Computed values

francium thallium europium fluoride (Fr2TlEuF6) (space group #225) was studied in r²SCAN, where its nearest-neighbour Eu–F distance equals 2.22 angstrom, its nearest-neighbour Tl–F distance equals 2.66 angstrom and its nearest-neighbour Fr–F distance equals 3.46 angstrom.
rubidium cobalt iron chloride (RbCoFe2Cl8) (space group #2) was studied in r2SCAN+U+rVV10, where its nearest-neighbour Fe–Cl distance equals 2.22 angstrom, its nearest-neighbour Co–Cl distance equals 2.40 angstrom and its nearest-neighbour Rb–Cl distance equals 3.29 angstrom.